DFT results

Q: What does r2SCAN+U give for FeF2 in #60?
A: The number of 3d electrons per iron atom in filled states is 6.1, the band center ε_3d − E_VBM of occupied Fe states is -3.35 eV, the number of 2p electrons per fluorine atom in filled states is 5.7 and the band center ε_2p − E_VBM of occupied F states is -5.49 eV.

Task: estimate the r2SCAN meta-GGA result for the (100) orthorhombic CaFeO3 surface (terminated by 2 O over Ca).
Answer: site-projected magnetic moment of the outermost Fe atoms 2.84 μ_B

Task: estimate the r2SCAN meta-GGA result for CaSc2Pd4Zn in #166.
Answer: shortest Pd–Zn bond length 2.59 Å, shortest Sc–Pd bond length 2.68 Å and shortest Ca–Pd bond length 2.97 Å

Q: What does r2SCAN+rVV10 with HSE06 band edges give for a missing Cd atom in MgCd2ZnTe4 in #82 (Wyckoff position 2c at (0, 0.5, 0.25), growth conditions giving the defect its lowest formation energy) (remark: further charges may be stable)?
A: The defect formation energy of the +2 charge state for E_F at the valence band edge is 1.72 eV, the defect formation energy of the 0 charge state for E_F at the valence band edge is 2.17 eV, the defect formation energy of the -1 charge state for E_F at the valence band edge is 2.38 eV and the defect formation energy of the -2 charge state for E_F at the valence band edge is 3.30 eV.

Task: estimate the DFT (PBEsol) result for Sr7MgSi4 in P-43m (remark: doubtful: the gap is so narrow that the bands may be inverted).
Answer: CBM effective mass 0.82 mₑ

Task: estimate the r2SCAN+rVV10 result for the (10-12) BiGeTe3 surface in #162 (terminated by Te over Te, BiGe, Te and Te, from the bulk band edges).
Answer: surface electron affinity 4.51 eV

Q: What does PET-OMAD-S (machine-learned potential) give for Sr2CdPbTe4 in P2/m?
A: The VRH shear modulus G is 19.17 GPa, the Hill Young's modulus E_H is 49.40 GPa, the Poisson's ratio (Voigt–Reuss–Hill average) is 0.288, the longitudinal wave speed c_L in a polycrystal is 3.207 km s⁻¹, the transverse acoustic velocity v_T in polycrystalline form is 1.749 km s⁻¹ and the Debye temperature from elastic wave velocities is 180.5 K.

Task: estimate the HSE06 hybrid DFT result for Rb3Pr2YSe6 in #12 (remark: 4f levels left out).
Answer: computed band gap E_g 2.68 eV

Q: What does r2SCAN+rVV10 give for K4HgBr6 in P4/mnc?
A: The energy above hull (E_hull) is 0.0 meV per atom, the energy of cohesion is 2.81 eV atom⁻¹, the D_calc is 4.08 g/cm3 and the formation energy per atom including spin-orbit coupling is -1.599 eV atom⁻¹.

Q: What does r2SCAN meta-GGA give for NiZr2N2 in #139?
A: The maximum ρλ over the transport axes is 16.6 ×10⁻¹⁶ Ω m².

Task: estimate the r2SCAN meta-GGA result for the 119Sn Mössbauer spectrum of Fe2Sn in #62.
Answer: isomeric shift of Sn referred to CaSnO3 or SnO2 1.63 mm/s, quadrupole splitting ΔE_Q of Sn -0.76 mm/s, principal EFG component V_zz at the Sn site 8.97 ×10²¹ V/m² and electric field gradient asymmetry η at the tin nucleus 0.37

Task: estimate the r2SCAN meta-GGA result for La3ZrAl8 in #160.
Answer: unscreened plasma energy of the conduction electrons 2.34 eV, lowest unscreened intraband plasma energy over electric-field directions 2.14 eV, lowest plasmon energy 13.63 eV, α_s (opaque sample) 38 %, visible transmittance T_vis at a film thickness of 10 nm 15 % and spectral extent of optical hyperbolicity 0.00 eV

Task: estimate the HSE06 + SOC result for n-type carriers in Ba4ZrTi3O12 in #166.
Answer: thermopower at 600 K for a doping level of 1e+18 cm⁻³ -555 μV K⁻¹, thermopower at 600 K for a doping level of 1e+19 cm⁻³ -359 μV K⁻¹, thermopower at 600 K for a doping level of 1e+20 cm⁻³ -180 μV K⁻¹ and thermopower at 600 K for a doping level of 1e+21 cm⁻³ -83 μV K⁻¹

Q: What does a fit to the RPA's screening (on r2SCAN's bands) give for HgCd7Te8 in #216?
A: The reciprocal screening length is 1.12 Å⁻¹.

Q: What does r2SCAN+U give for NaCrW2O8 in #13?
A: The maximum local spin magnetic moment μ_spin within a sphere is 2.41 μ_B.

Q: What does r2SCAN meta-GGA give for Eu2Ni12P7 in #174?
A: The modulus of rigidity is 69.4 GPa, the Young's modulus (Y) is 183 GPa, the Poisson's ratio is 0.32, the D_calc is 7.77 g/cm3, the bulk modulus (K) is 166 GPa and the universal anisotropy index (5G_V/G_R + K_V/K_R − 6) is 0.07.